Formula & Symmetry & Functional & Result \\
\hline
AgRbS & P-6m2 & LDA & cell volume V (3 atoms) 74.79 Å³; volume per atom 24.93 Å³ \\
AlCuS$_2$ & P6$_3$/mmc & PBEsol & unit cell volume (Z = 2) 145.9 Å³ \\
rock salt ZrC & - & PBEsol & conventional cell volume (Z = 4) 102.0 Å³; volume per atom 12.75 Å³ \\
B$_2$O$_3$ & Fdd2 & r2SCAN & conventional cell volume (160 atoms) 2357 Å³; volume per atom 14.73 Å³ \\
scheelite NbLaO$_4$ & - & HSE06 & cell volume 337.7 Å³; number of atoms in the cell 24; volume per atom 14.07 Å³ \\
YGaN2 & Pna21 & HSE06 & conventional cell volume 228.3 Å³; number of atoms in the cell 16 \\
CuTi$_4$O$_2$ & R-3m & r2SCAN & unit-cell volume (hexagonal axes) 256.4 Å³; number of formula units Z 3; volume per atom 12.21 Å³ \\
Au$_3$Ba$_4$S & Pm & r2SCAN & cell volume (Z = 1) 274.0 Å³ \\
GaAgSr$_2$ & Fm-3m & r2SCAN & unit cell volume (16 atoms) 471.2 Å³; volume per atom 29.45 Å³ \\
ZnNiAuLa & R3m & PBEsol & cell volume (hexagonal axes, Z = 3) 235.2 Å³ \\
AlLa$_2$Si$_2$ & Immm & r2SCAN+SOC & volume of the conventional unit cell (10 atoms) 235.9 Å³ \\
Mo$_3$W$_2$Al$_4$ & P-3m1 & PET-OMAD-S (machine-learned potential) & conventional cell volume 135.5 Å³; number of atoms in the cell 9; volume per atom 15.06 Å³ \\
W4Mo & P-1 & BEEF-vdW & volume of the unit cell 80.71 Å³; number of formula units Z 1 \\
ZnAuAgPd$_2$ & Cmcm & HSE06 & unit cell volume (20 atoms) 313.7 Å³ \\
BiSe & P6$_3$mc & PBE+D3(BJ) & unit cell volume 119.7 Å³; number of formula units Z 2; volume per atom 29.92 Å³ \\
Ni$_4$La$_3$Si$_4$ & Immm & r2SCAN & unit cell volume (22 atoms) 406.6 Å³ \\